Calculated properties

Ta2CoAl3 [R-3m] | DFT (r2SCAN) | net moment 0.0 μB per atom